DFT results

Calculations on TiVGeN in P-3m1 with r2SCAN yield an energy above hull of 95 meV/atom, a cohesive energy of 5.55 eV/atom, a states at Fermi level of 0.60 per eV per atom, an unenhanced Sommerfeld coefficient of 5.60 mJ/(mol K²) and a density of 6.26 g/cm³.

Calculations on cubic Y4Fe7Ge6 in Im-3m with r2SCAN yield an energy above hull of 205 meV/atom, a cohesive energy of 4.56 eV/atom, a states at Fermi level of 0.57 per eV per atom, an unenhanced Sommerfeld coefficient of 22.8 mJ/(mol K²) and a density of 6.77 g/cm³.

Calculations on tetragonal RhCu5Au4 in P4/mmm with r2SCAN yield an energy above hull of 29 meV/atom, a cohesive energy of 3.88 eV/atom, a states at Fermi level of 0.46 per eV per atom, an unenhanced Sommerfeld coefficient of 10.8 mJ/(mol K²), a density of 14.17 g/cm³ and a formation energy with spin-orbit coupling of -0.030 eV/atom.

With r2SCAN, we obtain for tetragonal LaScAg2 in P4/mmm an energy above hull of 19 meV/atom, a cohesive energy of 3.67 eV/atom, a states at Fermi level of 0.81 per eV per atom, an unenhanced Sommerfeld coefficient of 7.60 mJ/(mol K²) and a density of 7.12 g/cm³.

With r2SCAN, we obtain for Sr3CuGe3 in C2/m an energy above hull of 18 meV/atom, a cohesive energy of 3.59 eV/atom, a states at Fermi level of 0.33 per eV per atom, an unenhanced Sommerfeld coefficient of 5.39 mJ/(mol K²) and a density of 4.90 g/cm³.

With r2SCAN, we obtain for monoclinic Gd2C2Cl in C2/c an energy above hull of 0.0 meV/atom, a cohesive energy of 5.98 eV/atom, a states at Fermi level of 0.23 per eV per atom, an unenhanced Sommerfeld coefficient of 2.65 mJ/(mol K²) and a density of 6.74 g/cm³.

Calculations on cubic GaCr4Te8 in F-43m with r²SCAN+rVV10 yield an energy above hull of 8 meV/atom, a cohesive energy of 3.35 eV/atom, a states at Fermi level of 0.37 per eV per atom, an unenhanced Sommerfeld coefficient of 11.4 mJ/(mol K²), a density of 6.11 g/cm³ and a formation energy with spin-orbit coupling of -0.419 eV/atom.

With r2SCAN, we obtain for Ag12Zn2Ga5 in C2/m an energy above hull of 71 meV/atom, a cohesive energy of 2.67 eV/atom, a states at Fermi level of 0.29 per eV per atom, an unenhanced Sommerfeld coefficient of 12.9 mJ/(mol K²) and a density of 9.10 g/cm³.

With r2SCAN, we obtain for monoclinic SrMgCu in C2/m an energy above hull of 42 meV/atom, a cohesive energy of 2.52 eV/atom, a states at Fermi level of 0.66 per eV per atom, an unenhanced Sommerfeld coefficient of 4.65 mJ/(mol K²) and a density of 3.58 g/cm³.

Calculations on K2CuNiF6 in P4/mmm with r²SCAN+U yield an energy above hull of 19 meV/atom, a states at Fermi level of 0.11 per eV per atom, an unenhanced Sommerfeld coefficient of 2.7 mJ/(mol K²) and a density of 4.05 g/cm³.

Calculations on monoclinic Bi2PdNpO8 in C2/m with r2SCAN yield an energy above hull of 141 meV/atom, a cohesive energy of 4.54 eV/atom, a states at Fermi level of 0.25 per eV per atom, an unenhanced Sommerfeld coefficient of 7.1 mJ/(mol K²), a density of 8.27 g/cm³ and a formation energy with spin-orbit coupling of -1.511 eV/atom.

With r2SCAN, we obtain for orthorhombic Sr2Au6GeSi in Pmmn an energy above hull of 33 meV/atom, a cohesive energy of 3.81 eV/atom, a states at Fermi level of 0.39 per eV per atom, an unenhanced Sommerfeld coefficient of 9.2 mJ/(mol K²), a density of 10.77 g/cm³ and a formation energy with spin-orbit coupling of -0.551 eV/atom.

With r2SCAN, we obtain for tetragonal Hf2ZrFe3 in P4/mmm an energy above hull of 106 meV/atom, a cohesive energy of 5.50 eV/atom, a states at Fermi level of 0.32 per eV per atom, an unenhanced Sommerfeld coefficient of 4.50 mJ/(mol K²), a density of 10.9 g/cm³ and a formation energy with spin-orbit coupling of -0.103 eV/atom.

With r2SCAN, we obtain for rhombohedral Mn21Si2C6 in R3 an energy above hull of 139 meV/atom, a cohesive energy of 4.23 eV/atom, a states at Fermi level of 0.52 per eV per atom, an unenhanced Sommerfeld coefficient of 35.4 mJ/(mol K²) and a density of 7.05 g/cm³.

With r2SCAN, we obtain for LaRhAu2 in C2/c an energy above hull of 24 meV/atom, a cohesive energy of 4.73 eV/atom, a states at Fermi level of 0.36 per eV per atom, an unenhanced Sommerfeld coefficient of 3.40 mJ/(mol K²), a density of 12.48 g/cm³ and a formation energy with spin-orbit coupling of -0.685 eV/atom.

With r2SCAN, we obtain for Ag5Se2S in Imm2 an energy above hull of 58 meV/atom, a cohesive energy of 2.86 eV/atom, a states at Fermi level of 0.49 per eV per atom, an unenhanced Sommerfeld coefficient of 9.28 mJ/(mol K²) and a density of 6.91 g/cm³.

Calculations on tetragonal Ti6InGa2 in P42/mnm with r2SCAN yield an energy above hull of 75 meV/atom, a cohesive energy of 4.33 eV/atom, a states at Fermi level of 0.39 per eV per atom, an unenhanced Sommerfeld coefficient of 8.37 mJ/(mol K²) and a density of 5.85 g/cm³.

Calculations on Y4Cu2AgAl in R-3m with r2SCAN yield an energy above hull of 42 meV/atom, a cohesive energy of 4.12 eV/atom, a states at Fermi level of 0.65 per eV per atom, an unenhanced Sommerfeld coefficient of 12.16 mJ/(mol K²) and a density of 5.72 g/cm³.

Calculations on orthorhombic SrAu10In2 in Fmmm with r2SCAN yield an energy above hull of 62 meV/atom, a cohesive energy of 3.39 eV/atom, a states at Fermi level of 0.28 per eV per atom, an unenhanced Sommerfeld coefficient of 8.6 mJ/(mol K²), a density of 14.46 g/cm³ and a formation energy with spin-orbit coupling of -0.241 eV/atom.

Calculations on monoclinic Ca2RuNbO6 in P21/m with r2SCAN yield an energy above hull of 28 meV/atom, a cohesive energy of 6.07 eV/atom, a states at Fermi level of 0.08 per eV per atom, an unenhanced Sommerfeld coefficient of 1.9 mJ/(mol K²) and a density of 5.22 g/cm³.

Calculations on trigonal RhPd in P3m1 with r2SCAN yield an energy above hull of 59 meV/atom, a cohesive energy of 4.71 eV/atom, a states at Fermi level of 1.57 per eV per atom, an unenhanced Sommerfeld coefficient of 7.38 mJ/(mol K²) and a density of 12.13 g/cm³.

With r2SCAN, we obtain for Mg8NiAg2 in C2/m an energy above hull of 47 meV/atom, a cohesive energy of 2.27 eV/atom, a states at Fermi level of 0.35 per eV per atom, an unenhanced Sommerfeld coefficient of 9.1 mJ/(mol K²) and a density of 3.67 g/cm³.

Calculations on monoclinic Au2GaBi2 in C2/m with r2SCAN yield an energy above hull of 86 meV/atom, a cohesive energy of 2.86 eV/atom, a states at Fermi level of 0.40 per eV per atom, an unenhanced Sommerfeld coefficient of 4.70 mJ/(mol K²), a density of 12.36 g/cm³ and a formation energy with spin-orbit coupling of 0.000 eV/atom.

Calculations on tetragonal CuAuGa2Te4 in I-42m with r²SCAN+rVV10 yield an energy above hull of 35 meV/atom, a cohesive energy of 3.26 eV/atom, a states at Fermi level of 0.013 per eV per atom, an unenhanced Sommerfeld coefficient of 0.24 mJ/(mol K²), a density of 6.70 g/cm³ and a formation energy with spin-orbit coupling of -0.248 eV/atom.

Calculations on Ag4Te2S in C2/m with r2SCAN yield an energy above hull of 47 meV/atom, a cohesive energy of 2.76 eV/atom, a states at Fermi level of 0.16 per eV per atom, an unenhanced Sommerfeld coefficient of 2.66 mJ/(mol K²), a density of 7.32 g/cm³ and a formation energy with spin-orbit coupling of -0.049 eV/atom.

Calculations on orthorhombic Zn5Ge in Cmmm with r2SCAN yield an energy above hull of 130 meV/atom, a cohesive energy of 1.74 eV/atom, a states at Fermi level of 0.28 per eV per atom, an unenhanced Sommerfeld coefficient of 4.02 mJ/(mol K²) and a density of 7.29 g/cm³.

With r2SCAN, we obtain for SrLaSi2 in Cmcm an energy above hull of 0.0 meV/atom, a cohesive energy of 4.45 eV/atom, a states at Fermi level of 0.28 per eV per atom, an unenhanced Sommerfeld coefficient of 2.68 mJ/(mol K²) and a density of 4.29 g/cm³.

With r²SCAN+rVV10, we obtain for TlPbGeTe3 in P21/m an energy above hull of 79 meV/atom, a cohesive energy of 3.06 eV/atom, a states at Fermi level of 0.15 per eV per atom, an unenhanced Sommerfeld coefficient of 2.16 mJ/(mol K²), a density of 7.15 g/cm³ and a formation energy with spin-orbit coupling of -0.171 eV/atom.

With r2SCAN, we obtain for orthorhombic YGeSb in Cmcm an energy above hull of 142 meV/atom, a cohesive energy of 4.31 eV/atom, a states at Fermi level of 0.25 per eV per atom, an unenhanced Sommerfeld coefficient of 1.80 mJ/(mol K²), a density of 6.49 g/cm³ and a formation energy with spin-orbit coupling of -0.791 eV/atom.

Calculations on Ni2Al9 in P21/c with r2SCAN yield an energy above hull of 10 meV/atom, a cohesive energy of 4.07 eV/atom, a states at Fermi level of 0.34 per eV per atom, an unenhanced Sommerfeld coefficient of 8.7 mJ/(mol K²) and a density of 3.66 g/cm³.

Calculations on orthorhombic TiPd martensite with r2SCAN yield an energy above hull of 6 meV/atom, a cohesive energy of 4.94 eV/atom, a states at Fermi level of 0.91 per eV per atom, an unenhanced Sommerfeld coefficient of 4.30 mJ/(mol K²) and a density of 8.25 g/cm³.

Calculations on orthorhombic LaYPd4 in Cmcm with r2SCAN yield an energy above hull of 33 meV/atom, a cohesive energy of 4.93 eV/atom, a states at Fermi level of 0.28 per eV per atom, an unenhanced Sommerfeld coefficient of 3.96 mJ/(mol K²) and a density of 8.91 g/cm³.